We ran DFT (r2SCAN) on PtIrTi₂Ge₂ (P4̄m2) and found that its coefficient of linear expansion at room temperature averaged over the three principal axes is 7.089 ×10⁻⁶ K⁻¹, its heat-capacity-weighted average of the mode Grüneisen parameters at room temperature is 1.608, its constant-pressure heat capacity at room temperature is 144.66 J/(mol K) and its entropy (298.15 K) is 192.12 J/(mol K). We ran r²SCAN+rVV10 on ZnCdSe₂ (R3m) and found that its molar heat capacity at constant volume at 50 K is 38.8 J/(mol K), its molar heat capacity at constant volume at 100 K is 70.8 J/(mol K), its molar heat capacity at constant volume at 200 K is 90.4 J/(mol K), its molar heat capacity at constant volume at 298 K is 95.6 J/(mol K), its molar heat capacity at constant volume at 600 K is 98.8 J/(mol K) and its molar heat capacity at constant volume at 1000 K is 99.2 J/(mol K). When AlTa₅P₂ (I4/mcm) is calculated with DFT (r2SCAN), the hull distance is 19 meV/atom, the cohesive energy is 6.94 eV per atom, the D(EF) is 0.44 per eV per atom, the bare Sommerfeld coefficient is 8.32 mJ/(mol K²), the ρ is 13.06 g/cm^3 and the energy of formation including the spin-orbit interaction is -0.682 eV per atom. When Zn₆Au₅Mn (Immm) is calculated with DFT (r2SCAN), the hull distance is 27 meV/atom, the cohesive energy is 2.64 eV per atom, the D(EF) is 0.28 per eV per atom, the bare Sommerfeld coefficient is 7.9 mJ/(mol K²), the ρ is 12.78 g/cm^3 and the energy of formation including the spin-orbit interaction is -0.217 eV per atom. When GaCu₃Sc₂ (R3̄m) is calculated with DFT (r2SCAN), the hull distance is 31 meV/atom, the cohesive energy is 4.13 eV per atom, the D(EF) is 0.57 per eV per atom, the bare Sommerfeld coefficient is 8.04 mJ/(mol K²) and the ρ is 6.35 g/cm^3. When Sn₂AgLa (Cmcm) is calculated with DFT (r2SCAN), the hull distance is 51 meV/atom, the cohesive energy is 3.86 eV per atom, the D(EF) is 0.33 per eV per atom, the bare Sommerfeld coefficient is 3.16 mJ/(mol K²), the ρ is 7.52 g/cm^3 and the energy of formation including the spin-orbit interaction is -0.534 eV per atom. When Zn₂Cu₃Fe₃ (P4/mmm) is calculated with r²SCAN, harmonic, at constant volume, the harmonic heat capacity CV at 298 K (r2SCAN) is 187.2 J/(mol K). We ran r²SCAN, harmonic on Sc₄GeTe₃ (Cmmm) and found that its ω_upper/ω_lower of the lowest phonon gap (r2SCAN, 1 if none) is 1, its phonon zero-point energy computed with the r2SCAN functional is 27.6 meV/atom and its lattice vibrational entropy (r2SCAN, T = 298 K) is 289.6 J/(mol K).